At the DFT-r2SCAN level, C incorporated on the Zr site (CZr) in amorphous ZrO2 (mean over sites, Fermi level at the valence band's top, against graphite and ω-Zr) (remark: the same calculation in HSE06 failed its lab check; a learned potential made the glass) shows a formation energy in charge state +1 of 7.69 eV, a formation energy in charge state 0 of 8.13 eV, a formation energy in charge state -1 of 12.01 eV and a formation energy in charge state -2 of 14.81 eV.
At the DFT-r2SCAN level, BiZn3Sr3As2H3 (space group R3) (under an applied pressure of 7.5 GPa) (remark: without LO-TO splitting) shows an ω_max(Γ) of 1338 cm^-1.
At the DFT-r2SCAN level, orthorhombic zirconium molybdate shows a √⟨u_a²⟩ of O at 298 K of 0.150 Å, a root-mean-square displacement of oxygen atoms along b at 298 K of 0.144 Å and a root mean square atomic displacement (O, ∥ c, 298 K) of 0.148 Å.
At the r²SCAN+U+rVV10 level, MnNa3Br6 (space group C2/c) shows a m*h (∥ [10−1]) of 1.7 m_e, a hole effective mass along the b axis of 9.4 m_e and an effective mass of holes at 30° to the bc-plane normal of 34 m_e.
According to r²SCAN+rVV10, Bi3In4 (space group R-3) has an energy width ΔE of the hyperbolic window of 0.00 eV and an interband ε2 averaged over 800–2500 nm of 73.
According to DFT-r2SCAN, CsCl-type NpAs (space group Pm-3m) has a neptunium 6d density of states at the Fermi energy per eV per neptunium atom of 0.58, a neptunium 5f density of states at the Fermi energy per eV per neptunium atom of 0.75, an arsenic 4s density of states at the Fermi energy per eV per arsenic atom of 0.029 and an arsenic 4p density of states at the Fermi energy per eV per arsenic atom of 0.37.
According to DFT-r2SCAN, GaNb4GeC2 (space group P-6m2) has a bulk modulus K of 195 GPa.
According to DFT-r2SCAN, a statistically disordered mixed crystal of V0.524Mo0.476Si2 (space group P6222) has a mixing energy of -1.9 meV atom⁻¹, a mixing enthalpy interaction parameter of -0.022 eV per shared site, a net spin moment ms of 0.01 μB/atom, a crystal density of 5.52 g cm⁻³ and an excess volume relative to Vegard's law of 0.2 %.
At the DFT-r2SCAN level, the orthorhombic NiNdO3 (001) surface shows a WF of 5.73 eV.
According to a dielectric-dependent hybrid with spin–orbit coupling, β-Al1.25In0.25Ga0.5O3/β-Al0.5Ga1.5O3 on β-Ga2O3(−201) (remark: this method failed a lab check: barrier for holes) has a barrier height for holes going from β-Al1.25In0.25Ga0.5O3 to β-Al0.5Ga1.5O3 of -0.106 eV.
At the DFT-r2SCAN level, CuPt7 (space group Fm-3m) shows a mean Bader effective charge QB of Pt of -0.07 e and a mean Bader effective charge QB of Cu of 0.50 e.
At the r²SCAN's bands fitted to HSE06's (with spin-orbit coupling) level, BaTe3O7 (space group P21/c) shows an Eg used (HSE06+SOC) of 4.39 eV.